Simulation summary

[r2SCAN meta-GGA] Mg1 Pb2 Sn1 Te4 [P2/m, #10]: mean bond length between the Te site and its 6 nearest neighbours = 3.182 Å